C₁₀H₁₉N₂O₄P (P2₁) by r2SCAN+rVV10 -> distance to the next valence band 0.00 eV
TiCr3Ge2C2 (P3m1) by DFT-r2SCAN -> electrons per atom (filled shells, Ge 4p) 2.8, band centre from the Fermi level (filled shells, Ge 4p) -3.58 eV, electrons per atom (filled shells, C 2p) 3.3, band centre from the Fermi level (filled shells, C 2p) -4.41 eV
(001) Y₂CaTe₂Se₂ surface (P2/m), terminated by half a plane of Ca, with Te beneath by r2SCAN+rVV10 -> outer atoms move out from slab middle (Ca) -0.43 Å
LaZnAl (Ima2) by DFT-r2SCAN (remark: doubtful) -> electron-phonon coupling constant λ 0.239, electrons' mean free path at 300 K 8.248 nm
IrNi₂Ta (P4/mmm) by DFT-r2SCAN -> colour CIELAB (L*) 84, colour CIELAB (a*) -1, colour CIELAB (b*) 3, colour CIELAB (C*) 3
Ga₂V₄CN (P3̄m1) by DFT-HSE06 (remark: doubtful: the average over energy may be far from the value at the Fermi level itself, and can even change the other way) -> density of states within about 0.2 eV of the Fermi level 0.382 states/eV per atom
Zn₃Pd₂Hf (P4mm) by DFT-r2SCAN -> permittivity at 633 nm (ε1) -6.3, permittivity at 633 nm (ε2) 12
Cu3AuGe (Cmcm) by DFT-r2SCAN -> permittivity at 633 nm (ε1) -13, permittivity at 633 nm (ε2) 14